Computed values

Q: What does r2SCAN give for stannite Cu2CdSiTe4 (I-42m)?
A: The unit-cell volume (Z = 2) is 448.2 Å³ and the volume per atom is 28.01 Å³.

Q: What does r2SCAN give for Nb2SnB2 (No. 59)?
A: The unit-cell volume is 143.1 Å³, the number of formula units Z is 2 and the volume per atom is 14.31 Å³.